Formula  Symmetry  Theory  Energy above hull [meV/atom]  Cohesive energy [eV/atom]  States at Fermi level [per eV per atom]  Unenhanced Sommerfeld coefficient [mJ/(mol K²)]  Density [g/cm³]
Ni$_7$SiAs$_2$P$_2$  No. 139  DFT-r2SCAN  91  4.52  0.35  10.0  6.80